Computed values

Q: What does r2SCAN give for Ir2CuB (space group Cmcm)?
A: The formation energy is -0.1 eV/atom.

Task: estimate the r2SCAN+U result for AgCuRuO4 (space group Imma).
Answer: electrons per atom (filled shells, O 2p) 4.9 and band centre from the valence band top (filled shells, O 2p) -4.04 eV

Task: estimate the r2SCAN shifted to the HSE06 gap result for Ca2(SO4)2·H2O (space group C2).
Answer: onset of direct absorption at 1 per μm 8.57 eV, calculated onset above band gap 0.70 eV, onset of direct absorption at 10 per μm 9.11 eV, direct absorption at 589 nm 0.00 per μm and efficiency of an ideal solar cell 0.5 μm thick by direct absorption 0.0 %

Task: estimate the HSE06 result for Ca4AsTe2Br (space group P2/m).
Answer: calculated least direct gap 1.63 eV, calculated band gap with spin-orbit coupling 1.48 eV and calculated least direct gap with spin-orbit coupling 1.48 eV

Q: What does r2SCAN+U shifted to the HSE06 gap give for NaMn2MoF8 (space group Cmmm)?
A: The refractive index at long wavelengths is 1.51, the electronic permittivity is 2.29, the refractive index at 589 nm is 1.53, the birefringence at long wavelengths is 0.028, the birefringence at 589 nm is 0.029 and the Abbe number is 59.

Task: estimate the r2SCAN result for LaMnSi2 (space group Cmcm).
Answer: largest spin moment within a sphere 3.50 μB
When LaMnSi2 (Cmcm) is measured, the ordered moment is 2.07 μB (TbFeSi2 type, for Mn, neutron diffraction).

Q: What does HSE06 give for MgTi2O2(PO4)2 (space group P2_1/c)?
A: The electronic permittivity is 3.35, the refractive index is 1.83, the birefringence is 0.147, the reflectance below the gap is 0.086 and the electronic polarisability is 18.2 Å³ per formula unit.

Q: What does PBEsol give for W2CuRh (space group Pmm2)?
A: The lowest optical phonon at the zone centre (negative if imaginary) is 71.65 cm⁻¹, the electron-phonon coupling constant λ is 0.524 and the electrons' mean free path at 300 K is 4.746 nm.